DFT results

HSE predicts that SrCu2S2 [Pnma] has an electronic permittivity of 6.76, a refractive index of 2.60, a birefringence of 0.100, a reflectance below the gap of 0.197 and an electronic polarisability of 14.1 Å³ per formula unit.

r²SCAN gives Ag2Au2Zn7 [Imm2] a colour CIELAB (L*) of 86, a colour CIELAB (a*) of 0.00, a colour CIELAB (b*) of 0.00 and a colour CIELAB (C*) of 1.

r²SCAN gives hexagonal Mg14CoSn [P-6m2] a states at the Fermi level per eV per atom of its element (Co 3d) of 0.65, a states at the Fermi level per eV per atom of its element (Sn 5s) of 0.043 and a states at the Fermi level per eV per atom of its element (Sn 5p) of 0.45.

PET-MAD-S 1.6 (machine-learned potential) gives orthorhombic NbIrSi [Pnma] a shear modulus (Hill average) of 104.7 GPa, a Young's modulus (Hill average) of 272.6 GPa, a Poisson's ratio (Hill average) of 0.302, a longitudinal speed of sound in a polycrystal of 5.600 km/s, a transverse speed of sound in a polycrystal of 2.983 km/s and an elastic Debye temperature of 404.7 K.

r2SCAN+rVV10 gives Co(0001) on Ta3N5(011) (pseudobrookite structure) a spacing of 1.11 Å.

HSE gives AgV6O15 [Cm] a computed gap of one spin of 2.61 eV.

r²SCAN gives Ag3Zn3Ga2 [C2/m] a states at the Fermi level of 0.26 per eV per atom.

HSE06 with spin–orbit coupling predicts that negative charge carriers (e⁻) in monoclinic BaWO4 [P21/c] (remark: The electrons are so heavy that they may hop rather than move in bands, which the calculation assumes) has a Seebeck coefficient at 600 K (doping 1e+18 per cm³) of -724 μV/K, a Seebeck coefficient at 600 K (doping 1e+19 per cm³) of -526 μV/K, a Seebeck coefficient at 600 K (doping 1e+20 per cm³) of -327 μV/K and a Seebeck coefficient at 600 K (doping 1e+21 per cm³) of -124 μV/K.

r²SCAN predicts that La2ScPt2 [P4/mbm] has a site moments (Sc) of 0.10 μB.

r2SCAN+rVV10 gives rhombohedral Ag4Sn3Te8 [R-3m] a colour CIELAB (L*) of 65, a colour CIELAB (a*) of 0.00, a colour CIELAB (b*) of -8 and a colour CIELAB (C*) of 8.

r²SCAN gives hexagonal Mo2FeNi3 [P63/mmc] a Curie temperature of 1060 K, a mean field temperature of 1320 K, a Curie Weiss temperature of 1320 K and a magnon bandwidth of 166 meV.

r²SCAN predicts that orthorhombic Sc2CoNiGa4 [Amm2] has a states at the Fermi level of 0.59 per eV per atom.

r²SCAN predicts that monoclinic W2Ni3Ir4 [C2/m] has an electrons per atom (filled shells, W 5d) of 4.9, a band centre from the Fermi level (filled shells, W 5d) of -3.64 eV, an electrons per atom (filled shells, Ni 3d) of 8.8, a band centre from the Fermi level (filled shells, Ni 3d) of -1.95 eV, an electrons per atom (filled shells, Ir 5d) of 7.9 and a band centre from the Fermi level (filled shells, Ir 5d) of -3.73 eV.

HSE gives trigonal Sn6SiC [P3m1] an energy of formation of 0.54 eV per atom.

r²SCAN predicts that monoclinic CuP3O9 [Cc] has a field gradient Vzz (Cu) of -1.10 ×10²¹ V/m², a field gradient's asymmetry (Cu) of 0.24, a quadrupole coupling size (Cu) of 5.86 MHz and a highest NQR line (Cu) of 2.96 MHz.

r²SCAN gives rhombohedral ordered Mg0.25Zn0.75Rh [R-3m] a mean Bader basin volume (Mg) of 4.9 Å³, a mean Bader basin volume (Rh) of 17.8 Å³ and a mean Bader basin volume (Zn) of 10.9 Å³.

r²SCAN gives trigonal Hf2NbC3 [P-3m1] an energy of formation of -0.94 eV per atom.

r²SCAN gives the In_Hf–Lu_Hf pair in monoclinic HfO2 [P21/c] (remark: the host may rearrange around In_Hf–Lu_Hf(0)) a transition level above valence band (0/-2) of 0.42 eV.

SOGGA11 gives monoclinic Ir2PtCuAl2 [C2] an energy of formation of -0.53 eV per atom.

r²SCAN gives monoclinic La4CoBi [C2/c] a states at the Fermi level per eV per atom of its element (La 5d) of 0.73, a states at the Fermi level per eV per atom of its element (La 4f) of 0.084, a states at the Fermi level per eV per atom of its element (Co 3d) of 0.31, a states at the Fermi level per eV per atom of its element (Bi 6s) of 0.023 and a states at the Fermi level per eV per atom of its element (Bi 6p) of 0.13.

MACE-MPA-0 (machine-learned potential) gives orthorhombic ScBiO4 [Cmmm] (-0.5% (010) biaxial strain) an energy relative to the unstrained cell of 0.773 meV/atom and a mean in-plane stress, positive in tension of -1.869 GPa.

r²SCAN predicts that tetragonal HfTi2V [P4/mmm] (remark: metallic, and in good metals electrons carry most of the heat) has a bulk over shear modulus of 2.13, a longitudinal sound speed of 4.94 km/s, a transverse sound speed of 2.65 km/s, a mean sound speed of 2.96 km/s, a Debye temperature of 336 K and a minimum lattice thermal conductivity of 0.83 W/(m K).

r2SCAN+rVV10 predicts that NaCl-type TmSb has a states at Fermi level with spin-orbit coupling of 0.11 per eV per atom.

HSE06 with spin–orbit coupling gives holes in perovskite CaZrS3 [Pnma] a Seebeck coefficient at 600 K (doping 1e+18 per cm³) of 550 μV/K, a Seebeck coefficient at 600 K (doping 1e+19 per cm³) of 356 μV/K, a Seebeck coefficient at 600 K (doping 1e+20 per cm³) of 191 μV/K and a Seebeck coefficient at 600 K (doping 1e+21 per cm³) of 96 μV/K.